| crystal | space group | method | remark | result |
|---|---|---|---|---|
| K₅AuI₃Br | #8 | PBEsol | - | unit cell volume (20 atoms) 801.4 Å³ |
| CsK₂InCl₆ (cesium potassium indium chloride) | #146 | PBEsol | - | unit cell volume (hexagonal axes) 1014 Å³; number of atoms in the cell 30; volume per atom 33.81 Å³ |
| SnMoTe₄ (tin molybdenum telluride) | #10 | optB88-vdW | - | unit cell volume (6 atoms) 183.9 Å³; volume per atom 30.65 Å³ |
| Pt-Rh compound PtRh | #187 | r2SCAN | - | unit cell volume (Z = 1) 29.21 Å³ |
| ThTlInF₆ (thorium thallium indium fluoride) | #174 | PET-OMat-S (machine-learned potential) | - | unit cell volume 162.4 Å³; number of atoms in the cell 9 |
| ScIn₂CrO₆ (scandium indium chromium oxide) | #146 | B3PW91 | - | unit cell volume (hexagonal axes, Z = 3) 350.4 Å³ |
| ZnAlAsO | #29 | r2SCAN | - | unit cell volume (16 atoms) 262.8 Å³ |
| RbSnPO₄ | #11 | r2SCAN | - | unit cell volume (14 atoms) 274.7 Å³ |
| WOI₃ | #12 | rev-vdW-DF2 | - | unit cell volume 592.3 Å³; number of formula units Z 4 |
| CdBi2S4 | R-3m | rev-vdW-DF2 | - | unit cell volume (hexagonal axes, 21 atoms) 512.5 Å³ |
| BaSc(BO₃)₂ | #15 | r2SCAN | - | unit cell volume (Z = 4) 534.8 Å³; volume per atom 13.37 Å³ |
| NiPdSi₄ (nickel palladium silicide) | #123 | HSE06 | - | unit cell volume 86.19 Å³; number of formula units Z 1; volume per atom 14.36 Å³ |
| Ta-Ir-Co compound TaIrCo₄ | #216 | HSE06 | doubtful | unit cell volume (Z = 4) 305.6 Å³ |
| In₄Ga₃Sb₆As | #160 | PBE | - | unit cell volume (hexagonal axes) 1395 Å³; number of atoms in the cell 42 |
| yttrium oxytelluride | #139 | r2SCAN+D4 | - | unit cell volume (10 atoms) 190.0 Å³ |
| ScRh₂PtB (scandium rhodium platinum boride) | #123 | PET-OMat-S (machine-learned potential) | - | unit cell volume 71.65 Å³; number of formula units Z 1 |